According to PET-OMAD-S (machine-learned potential), Zr2Ti2N3 (space group C2/m) has a volume of the unit cell (Z = 2) of 169.4 Å³ and a volume per atom of 12.10 Å³.
At the r2SCAN+U level, Nd8Cr7SbO24 (space group P-1) shows a volume of the unit cell of 482.0 Å³ and a number of atoms in the cell of 40.